At the DFT (LDA) level, NiSc2As (Amm2) shows a density of states within about 0.2 eV of the Fermi level of 0.679 states/eV per atom and a mean Fermi velocity of 2.562 10⁵ m/s.
At the GW (G0W0 from r2SCAN) level, ordered Hg0.5Cd0.25Zn0.25S (I-42m) shows a theoretical band gap of 1.42 eV.
At the DFT (r2SCAN) level, Ir4Mg2SrSi4 (I-42m) shows a volume of 17.9 Å³ per atom.
At the r2SCAN with HSE06 band edges level, In replacing Cd in ordered Cd0.8Zn0.2S (R3m) (site 3a at 0 0 0.4) shows a transition level above valence band (+1/0) of 2.17 eV and a transition level below conduction band (+1/0) of 0.03 eV.